First-principles data

compound, space group, method, remark, result
GeO8Si3, Pmmm, DFT-PBEsol, -, volume of the conventional unit cell (12 atoms) 100.0 Å³
PdPt2S4SeTe, P1, r2SCAN+D3(BJ), -, cell volume (9 atoms) 176.0 Å³
AlHfTi6, P-6m2, DFT-PBEsol, -, unit cell volume (Z = 1) 137.4 Å³
Li2MgSe4Si, P-42c, r2SCAN+rVV10, -, unit-cell volume (16 atoms) 371.0 Å³; volume per atom 23.19 Å³
MnNi6Rh, Fmmm, MACE-MPA-0 (machine-learned potential), -, cell volume 374.7 Å³; number of formula units Z 4
wurtz-kesterite Ag2S4SiZn, -, DFT-PBEsol, -, conventional cell volume (Z = 2) 323.1 Å³; volume per atom 20.19 Å³
Na2NbO4Ta, Pmma, DFT-r2SCAN, -, unit cell volume 173.9 Å³; number of atoms in the cell 16
Cs2H2FCl3, Fmm2, DFT-r2SCAN, -, volume of the unit cell 900.7 Å³; number of formula units Z 4
Mn4N5W, P21, DFT-r2SCAN, -, volume of the unit cell 247.4 Å³; number of formula units Z 2; volume per atom 12.37 Å³
SrRuVO6, P3, DFT-r2SCAN, -, unit cell volume 120.1 Å³; number of atoms in the cell 9
AgCu7, P4/mmm, DFT-PBEsol, -, unit-cell volume (Z = 1) 96.22 Å³; volume per atom 12.03 Å³
AsGa3Sb2, P-4m2, PET-OMAD-S (machine-learned potential), -, cell volume V 318.0 Å³; number of formula units Z 2
Cu2GaInO4, Pmma, DFT-PBEsol, -, unit cell volume (16 atoms) 196.2 Å³; volume per atom 12.26 Å³
BeTe4Zn3, P-43m, DFT-HSE06, -, unit cell volume 217.7 Å³; number of formula units Z 1; volume per atom 27.21 Å³
CN2Ta2V, Amm2, PET-MAD-S 1.6 (machine-learned potential), -, cell volume V 133.0 Å³; number of atoms in the cell 12
GaSb, Pa-3, PET-OMat-S (machine-learned potential), -, unit-cell volume 439.2 Å³; number of formula units Z 8
MgY2Al, Fm-3m, rSCAN, -, cell volume (Z = 4) 399.2 Å³
wurtzite BP, -, DFT-r2SCAN, -, unit-cell volume (4 atoms) 46.76 Å³
BiIr2O7, Pmm2, r2SCAN+rVV10, -, unit cell volume (Z = 2) 239.0 Å³
F6MoPb, P312, PET-OMat-S (machine-learned potential), -, unit cell volume (8 atoms) 145.6 Å³
Ag2LiSi, Fm-3m, WC, -, volume of the unit cell 238.3 Å³; number of atoms in the cell 16
InO8Ta2Y, P2, DFT-r2SCAN, -, cell volume 149.9 Å³; number of formula units Z 1; volume per atom 12.49 Å³
Hf7Si8Zr, Cm, DFT-PBEsol, -, volume of the unit cell 536.2 Å³; number of formula units Z 2; volume per atom 16.76 Å³
Fe3MnTi2, P63/mmc, DFT-r2SCAN, -, cell volume V (12 atoms) 162.2 Å³; volume per atom 13.52 Å³
FePd, Pm-3m, EAM (force field), not the ground state, cell volume V (Z = 1) 26.29 Å³
CrNiSb2, P-3m1, DFT-r2SCAN, -, unit cell volume (Z = 1) 76.88 Å³
Ba5Ge2Sn, I4/mcm, DFT-r2SCAN, -, cell volume (32 atoms) 1287 Å³; volume per atom 40.22 Å³
AlB2InN4, P3m1, PET-OMAD-S (machine-learned potential), -, cell volume (8 atoms) 73.73 Å³
NiRu2W, I4/mmm, DFT-r2SCAN, -, unit cell volume (Z = 2) 107.3 Å³
GaNi2Pt, I-4m2, DFT-PBEsol, -, cell volume V (Z = 2) 98.72 Å³; volume per atom 12.34 Å³
F6LiNRb2, Fm-3m, PET-MAD-S 1.6 (machine-learned potential), -, conventional cell volume (Z = 4) 520.8 Å³
Ca4HNaO4, I4/m, r2SCAN+rVV10, -, cell volume V (20 atoms) 275.2 Å³; volume per atom 13.76 Å³